Calculated properties

Within r²SCAN, trigonal KLiPbF6 (space group No. 163) is found to have an electrons per atom (filled shells, K 3p) of 6.0, a band centre from the valence band top (filled shells, K 3p) of -8.46 eV, an electrons per atom (filled shells, Pb 6s) of 0.8, a band centre from the valence band top (filled shells, Pb 6s) of -5.35 eV, an electrons per atom (filled shells, Pb 6p) of 0.7 and a band centre from the valence band top (filled shells, Pb 6p) of -2.22 eV.

Within SevenNet-0 (machine-learned potential), tetragonal BaScGeF (space group No. 129) is found to have an elastic constant C44 of 27.71 GPa, a Poisson's ratio (Hill average) of 0.340, a longitudinal speed of sound in a polycrystal of 4.301 km/s, a transverse speed of sound in a polycrystal of 2.119 km/s and an elastic Debye temperature of 241.6 K.

TlScP2Se7 (space group C2) was studied in r2SCAN+rVV10, where its hole mass (along [101]) equals 0.58 m_e, its hole mass (along b) equals 2.6 m_e and its hole mass (at 17° from [10−1]) equals 6.8 m_e.

Y2Si3Ge3 (space group C2/m) (2 + 2 superlattice) was studied in GGA-PBEsol, where its energy of formation equals -0.49 eV/atom.